Computed values

Calculations on Zr$_{2}$O$_{3}$ (zirconium sesquioxide) [P$\bar{4}$m2, #115] with DFT-PBEsol yield a total magnetization per formula unit of 0.00 μB.

Calculations on Cu$_{2}$ZrO$_{5}$ [P2$_{1}$/c, #14] with DFT-r2SCAN yield a total magnetization per formula unit of 0.00 μB.

Calculations on ScC (scandium monocarbide) [C2/c, #15] with DFT-PBEsol yield a total magnetization per formula unit of 0.00 μB.

Calculations on NaNiP$_{3}$O$_{9}$ [R3, #146] with r2SCAN+U yield a total magnetization per formula unit of 2.00 μB.

With DFT-PBE, we obtain for Cs$_{3}$MgCl$_{5}$ [I4/mcm, #140] a total magnetization per formula unit of 0.00 μB.

With DFT-r2SCAN, we obtain for Ba$_{2}$GaO$_{3}$ [P2$_{1}$, #4] a total magnetization per formula unit of 0.00 μB.

With vdW-DF-cx, we obtain for Sr2PaN2 [P-3m1] a total magnetization per formula unit of 0.00 μB.

With r2SCAN+rVV10, we obtain for Rb$_{2}$SiI$_{6}$ [Fm$\bar{3}$m, #225] a total magnetization per formula unit of 0.00 μB.

With DFT-r2SCAN, we obtain for BaCu [Cmcm, #63] a total magnetization per formula unit of 0.1 μB.

Calculations on K2Al2Sb2O7 [P-3m1] with DFT-r2SCAN yield a total magnetization per formula unit of 0.00 μB.

Calculations on Mg$_{3}$PON$_{3}$ [Pmn2$_{1}$, #31] with r2SCAN+rVV10 yield a total magnetization per formula unit of 0.00 μB.

With DFT (LDA), we obtain for FeSb$_{2}$ (iron diantimonide) [Pnnm, #58] (remark: other calculations of this phase find no net moment) a total magnetization per formula unit of 1.03 μB.

With DFT-r2SCAN, we obtain for NiIrBe$_{2}$ [Fm$\bar{3}$m, #225] a total magnetization per formula unit of 0.00 μB.

Calculations on PdPtMn$_{2}$ [F$\bar{4}$3m, #216] with DFT-PBE (remark: not the ground state) yield a total magnetization per formula unit of 7.86 μB.

Calculations on Ga$_{2}$CrAlO$_{6}$ [R3, #146] with DD-RSH-CAM (remark: other calculations of this phase find no net moment) yield a total magnetization per formula unit of 3.0 μB.

With DFT-r2SCAN, we obtain for Ti$_{3}$NbSn$_{2}$ [Cmmm, #65] a total magnetization per formula unit of 0.83 μB.

With r2SCAN+U, we obtain for AgNi(SO$_{4}$)$_{2}$ [P$\bar{1}$, #2] a total magnetization per formula unit of 1.00 μB.

With DFT-r2SCAN, we obtain for RhInSn [Fmmm, #69] a total magnetization per formula unit of 0.00 μB.

Calculations on FeIr$_{2}$Zn [Fm$\bar{3}$m, #225] with DFT-r2SCAN yield a total magnetization per formula unit of 4.25 μB.

Calculations on PrRu3C2 [P6/mmm, #191] with DFT-r2SCAN (remark: another spin order may be lower) yield a total magnetization per formula unit of 2.10 μB.

With DFT-HSE06, we obtain for LiNbO3-type zinc metatitanate a total magnetization per formula unit of 0.00 μB.

With r2SCAN+rVV10, we obtain for HgCd$_{4}$Te$_{5}$ [R3m, #160] a total magnetization per formula unit of 0.00 μB.

Calculations on rock-salt potassium bromide with r2SCAN+rVV10 yield a total magnetization per formula unit of 0.00 μB.

Calculations on Li3GeSb3Te7 [R3m] with DFT-r2SCAN yield a total magnetization per formula unit of 0.00 μB.

With DFT-r2SCAN, we obtain for Ba2CaAmO6 [P21/c] a total magnetization per formula unit of 3.0 μB.

Calculations on L12 Ni$_{3}$Mn with PW91 yield a total magnetization per formula unit of 4.46 μB.

With DFT-r2SCAN, we obtain for Sr$_{2}$NpO$_{4}$ [Pbam, #55] a total magnetization per formula unit of 3.00 μB.

Calculations on HfCu2Zn [Fm-3m] with DFT-r2SCAN yield a total magnetization per formula unit of 0.00 μB.

With DFT-r2SCAN, we obtain for Sc$_{6}$CoSb$_{2}$ [P$\bar{6}$2m, #189] a total magnetization per formula unit of 3.32 μB.

Calculations on Lu$_{5}$FeAg$_{4}$ [P4/mmm, #123] with DFT-HSE06 (remark: another spin order may be lower) yield a total magnetization per formula unit of 3.04 μB.

With DFT-r2SCAN, we obtain for KAgCd [Imma, #74] a total magnetization per formula unit of 0.00 μB.

With DFT-r2SCAN, we obtain for Fe$_{2}$TiS$_{4}$ [P$\bar{3}$m1, #164] (remark: the magnetic order is undecided) a total magnetization per formula unit of 0.00 μB.